Computed values

We ran Boltzmann equation in r2SCAN+U on CuHgMn2O6 [P1] (temperature: 300) and found that its mean fractional linewidth ⟨Γ/ω⟩ at room temperature from the r2SCAN+U phonon Boltzmann equation is 2.50 % and its wave-like tunneling fraction of the lattice thermal conductivity at room temperature from the Boltzmann transport equation with r2SCAN+U is 9.79 %.